Q: What does r2SCAN meta-GGA give for YRh6P4 (P-6)?
A: The average interband dielectric loss factor ε″ over the 800–2500 nm band is 26.

Q: What does r2SCAN+rVV10 give for hexagonal zinc(10-10)/monoclinic indium tantalate (010)?
A: The shortest distance across the interface is 2.04 Å and the interface dipole Δ is 0.0806 eV.